| crystal | symmetry | functional | volume of the conventional unit cell [Å³] | number of formula units Z |
|---|---|---|---|---|
| GeSi₂ | Imm2, No. 44 | GFN1-xTB (tight binding) | 272.9 | 4 |